DFT results

orthorhombic Sc₆Ni₂PdZn₃ (space group Cmmm, no. 65) by r2SCAN meta-GGA => conventional cell volume 417.9 Å³, number of formula units Z 2, volume per atom 17.41 Å³